Al4TiO8 (C2/m), neutral O vacancy, site 4i at 0.36 0 0.54, O-rich / DFT-r2SCAN / formation energy 5.86 eV
As$_{2}$SeS$_{2}$ (P2$_{1}$/c), Ge substitutional on As (GeAs), Wyckoff 4e, x = 0.29, y = 0.67, z = 0.98 / r²SCAN+rVV10 with HSE06 band edges / transition level above valence band (+1/0) 0.34 eV / transition level below conduction band (+1/0) 1.45 eV / transition level above valence band (0/-1) 0.73 eV / transition level below conduction band (0/-1) 1.06 eV
Y$_{2}$HfN$_{3}$ (Immm) / DFT-r2SCAN (remark: metallic, and in good metals electrons carry most of the heat) / electronic thermal conductivity by Wiedemann Franz at 300 K 46 W/(m K) / bulk over shear modulus 1.34 / longitudinal sound speed 7.02 km/s / transverse sound speed 4.29 km/s / mean sound speed 4.74 km/s / Debye temperature 594 K / minimum lattice thermal conductivity 1.5 W/(m K)
Ti$_{2}$MoSn (100) surface (P4/mmm), terminated by half a layer of MoSn over 2 Ti / DFT-r2SCAN / surface energy 2.06 J/m²
Ba$_{2}$GeO$_{4}$ (I4/mmm) / evGW@r²SCAN / computed band gap 4.94 eV
NaCu2SbCl6 (R-3) / r²SCAN+rVV10 / energy above hull 54 meV/atom / cohesive energy 3.07 eV/atom / density 3.39 g/cm³ / formation energy with spin-orbit coupling -1.064 eV/atom
BaCaWF$_{7}$ (P2$_{1}$/c) / r²SCAN+U / energy above hull 67 meV/atom / density 5.40 g/cm³
Zr$_{2}$ON$_{2}$ (P1) / DFT-r2SCAN / elastic constant (C24) -0.3 GPa / elastic constant (C25) -1.2 GPa / elastic constant (C26) -3.6 GPa / elastic constant (C34) -0.2 GPa / elastic constant (C35) 0.0 GPa / elastic constant (C36) 10.5 GPa